{"formula": "AuSc3", "sg": "#62", "xc": "r²SCAN", "DOS at E_F with SOC [per eV per atom]": 0.24}
{"formula": "AlB2Ir2", "sg": "#139", "xc": "r²SCAN", "DOS at E_F with SOC [per eV per atom]": 0.41, "cohesive energy including spin-orbit coupling [eV/atom]": 6.20}
{"formula": "IrLa3Mg3Pd2", "sg": "#189", "xc": "r²SCAN", "DOS at E_F with SOC [per eV per atom]": 0.67}
{"formula": "NbNi9Sn2", "sg": "#123", "xc": "r²SCAN", "DOS at E_F with SOC [per eV per atom]": 0.35}
{"formula": "Fe8Hf3Ir", "sg": "#160", "xc": "r²SCAN", "DOS at E_F with SOC [per eV per atom]": 0.65, "cohesive energy including spin-orbit coupling [eV/atom]": 5.37}
{"formula": "P5UY4", "sg": "#71", "xc": "r²SCAN", "DOS at E_F with SOC [per eV per atom]": 0.21}
{"formula": "AsCdPSn", "sg": "#160", "xc": "r2SCAN+rVV10", "DOS at E_F with SOC [per eV per atom]": 0.04}
{"formula": "Ba2MgSn7", "sg": "P-4m2", "xc": "r²SCAN", "DOS at E_F with SOC [per eV per atom]": 0.38}
{"formula": "BaCdHSb", "sg": "#129", "xc": "r2SCAN+rVV10", "DOS at E_F with SOC [per eV per atom]": 0.004}
{"formula": "AuZr2O2", "sg": "I4/mmm", "xc": "r²SCAN", "DOS at E_F with SOC [per eV per atom]": 0.45}
{"formula": "ScAgAu2Al2", "sg": "P-3m1", "xc": "r²SCAN", "DOS at E_F with SOC [per eV per atom]": 0.41}
{"formula": "Hf2Ni6Pt", "sg": "#12", "xc": "r²SCAN", "DOS at E_F with SOC [per eV per atom]": 0.76, "cohesive energy including spin-orbit coupling [eV/atom]": 5.44}
{"formula": "RhPtAuIn", "sg": "F-43m", "xc": "r²SCAN", "DOS at E_F with SOC [per eV per atom]": 0.21}
{"formula": "CuLi2Sn", "sg": "#216", "xc": "r²SCAN", "DOS at E_F with SOC [per eV per atom]": 0.25}
{"formula": "B4IrRh5", "sg": "#12", "xc": "r²SCAN", "DOS at E_F with SOC [per eV per atom]": 0.48, "cohesive energy including spin-orbit coupling [eV/atom]": 6.07}
{"formula": "CaBiO3", "sg": "R-3", "xc": "r²SCAN", "DOS at E_F with SOC [per eV per atom]": 0.14}